WPd6Cu intermetallic (P4/mmm) / r²SCAN / unscreened plasma energy of free electrons: 3.20 eV / least unscreened plasma energy over polarisations: 1.98 eV / lowest plasmon: 22.58 eV / plasmonic quality −ε1/ε2 at 633 nm: 0.24 / sunlight absorbed by an opaque piece: 34 % / daylight through a 10 nm film: 12 %
magnesium hafnium fluoride (MgHfF6) (R-3) / r²SCAN / net moment: 0.00 μB per atom
ScOCl (scandium oxide chloride) (Pmmn), mobile holes (h⁺) / r2SCAN with spin–orbit coupling / highest power factor over relaxation time (300 K): 23 ×10¹⁰ W/(m K² s) / highest power factor over relaxation time (600 K): 45 ×10¹⁰ W/(m K² s) / highest power factor over relaxation time (900 K): 56 ×10¹⁰ W/(m K² s)
rubidium lanthanum thulium sulfide (Rb3LaTm2S6) (C2/m) / HSE (remark: 4f levels left out) / calculated least direct gap: 3.65 eV
cadmium indium tin chloride (CdInSnCl5) (C2/c) / r2SCAN+rVV10 / field gradient Vzz (Sn): -5.47 ×10²¹ V/m² / field gradient's asymmetry (Sn): 0.33
pyrolusite (manganese(IV) oxide), T/K = 300 / r2SCAN+U / lattice thermal conductivity: 64 W/(m K) / isotopically pure lattice thermal conductivity: 64 W/(m K) / lattice thermal conductivity in 100 nm grains: 34 W/(m K) / lattice thermal diffusivity: 21 mm²/s / isochoric heat capacity: 3.08 MJ/(m³ K) / heat capacity weighted anharmonic linewidth percent of frequency: 0.60 [experimental value: MnO2 (phase not stated): thermal conductivity 7.234 W/(m K) (298 K)]
BaZn2Ni intermetallic (R3m) / HSE (remark: without LO-TO splitting) / top optical phonon: 204 cm⁻¹
BaMg3GeN4 (Cm) / r²SCAN / hole Frohlich coupling: 3.05 / hole polaron binding: 176 meV / mean longitudinal polar phonon: 55 meV
spinel Lu2MnSe4, T/K = 300 / r2SCAN+rVV10 / lattice thermal conductivity: 4.6 W/(m K) / isotopically pure lattice thermal conductivity: 4.7 W/(m K) / lattice thermal conductivity in 100 nm grains: 2.3 W/(m K) / lattice thermal diffusivity: 3.0 mm²/s / isochoric heat capacity: 1.52 MJ/(m³ K) / heat capacity weighted anharmonic linewidth percent of frequency: 1.2
lanthanum yttrium selenide (LaYSe3) (Pnma), (101)-oriented surface, terminated by La (out of LaSe2) over 2 Se (out of LaSe2) and Se / r2SCAN+rVV10 / outer atoms move out from slab middle (La): -0.49 Å
ScMnGe (Pnma) / r²SCAN / energy of the cheapest swap of two unlike atoms: 1.56 eV
KPO2NH (R-3), T/K = 300 / r²SCAN / median free path (heat carriers): 8.0 nm / median speed (heat carriers): 2.6 km/s / median lifetime (heat carriers): 3.0 ps